Simulation summary

compound  symmetry  method  result
SrAg₄PdAl₄Si₄O₁₈  I4₁/amd, No. 141  DFT-r2SCAN  cell volume 2263 Å³; number of formula units Z 4
Rh₂Sn₃Pb  Fmm2, No. 42  DFT-HSE06  cell volume 480.1 Å³; number of formula units Z 4; volume per atom 20.00 Å³
Cu₇FeV₈O₃₂  C2/m, No. 12  HSE06+D3  cell volume 1007 Å³; number of atoms in the cell 96; volume per atom 10.49 Å³
ThIrGe3  Cmmm  r2SCAN+rVV10  cell volume 399.6 Å³; number of atoms in the cell 20; volume per atom 19.98 Å³